Computed values

formula; symmetry; method; result
Ga4V8BC3; R3m; DFT-r2SCAN; "unit cell volume (hexagonal axes) 571.3 Å³; number of formula units Z 3"
Au3RhKC6N6; P312; DFT-PBEsol; "cell volume 295.8 Å³; number of formula units Z 1; volume per atom 17.40 Å³"
IrCoSc2; Fm-3m; DFT-r2SCAN; "volume of the unit cell (16 atoms) 258.4 Å³; volume per atom 16.15 Å³"
TaP; P-6m2; PET-OMat-S (machine-learned potential); cell volume (2 atoms) 31.88 Å³